## β-TiCu₃, (100) facet, film 4.3 angstroms in thickness
r²SCAN+D3(BJ) results
density of states within about 0.2 eV of the Fermi level: 0.961 states/eV per atom

## copper magnesium zinc oxide CuMg₁₄ZnO₁₆ (space group Pmmm)
DFT-r2SCAN results
nearest neighbours (Cu–O): 2.02 Å
nearest neighbours (Mg–O): 2.03 Å
nearest neighbours (Zn–O): 2.10 Å

## HfTiSe₂Te₂ (space group Pm), under biaxial strain of +0.5% in the (100) plane
r²SCAN+D3(BJ) results
volume: 26.5 Å³/atom

## Y-V-Fe compound YVFe₁₁ (space group Imm2)
DFT-r2SCAN results
resistivity times mean free path along worst axis: 23.5 ×10⁻¹⁶ Ω m²
spin polarisation of current: 60 %

## cadmium calcium telluride CdCaTe₂ (space group P4/mmm)
DFT-PBEsol results
elastic Debye temperature: 204.3 K

## TiRuRhZn (space group P4mm)
DFT (LDA) results
density of states within about 0.2 eV of the Fermi level: 0.547 states/eV per atom
mean Fermi velocity: 3.877 10⁵ m/s

## Pd-Ga compound Pd₅Ga₂ (space group Pnma)
DFT-r2SCAN results
bulk modulus: 169 GPa

## Mg-Pt-Bi compound Mg₈Pt₂Bi₃ (space group Cmmm), neutral antisite Mg on the Pt sublattice, 26-atom simulation cell
HLE17 results
density of states within about 0.4 eV of the Fermi level: 0.361 states/eV per atom